Computed values

Cs₅ScO₂I₄ (P1̄, no. 2) by r²SCAN -> total magnetic moment 0.00 μB per formula unit
PdAuAl₂ (Fm3̄m, no. 225) by r²SCAN -> total magnetic moment 0.00 μB per formula unit
FrRhF₆ (R3̄, no. 148) by r2SCAN+rVV10 (remark: other calculations of this phase find no net moment) -> total magnetic moment 2.0 μB per formula unit
BaGdSb (I4/mmm, no. 139) by r²SCAN -> total magnetic moment 8.26 μB per formula unit
Ni2Au (P-3m1) by r2SCAN+SOC (remark: another spin order may be lower) -> total magnetic moment 1.38 μB per formula unit
AlPO₄ (P4̄3n, no. 218) by r2SCAN+rVV10 -> total magnetic moment 0.00 μB per formula unit
GaZrTe (P4/nmm, no. 129) by r²SCAN -> total magnetic moment 0.00 μB per formula unit
CuZr₂NbS₆ (P312, no. 149) by r2SCAN+rVV10 -> total magnetic moment 0.00 μB per formula unit
TaSn (Pmm2) by r²SCAN -> total magnetic moment 0.00 μB per formula unit
LaIrCoO₆ (P312, no. 149) by r²SCAN (remark: other calculations of this phase find no net moment) -> total magnetic moment 2.98 μB per formula unit
Dy5SnSe4 (I4/m) by r2SCAN+rVV10 (remark: 4f moments left out) -> total magnetic moment 0.00 μB per formula unit
BaEuCu₂Sb₂ (P3̄m1, no. 164) by r2SCAN+rVV10 -> total magnetic moment 7.01 μB per formula unit
BaCd₂Pb₂ (I4/mmm, no. 139) by GGA-PBEsol -> total magnetic moment 0.00 μB per formula unit
BiZn(OH)Te2·3H2O (Cm) by optB86b-vdW -> total magnetic moment 0.00 μB per formula unit
Ca₂Co₂AlC (Immm, no. 71) by r²SCAN -> total magnetic moment 0.00 μB per formula unit
NaGeCl₃ (P6₃, no. 173) by rev-vdW-DF2 -> total magnetic moment 0.00 μB per formula unit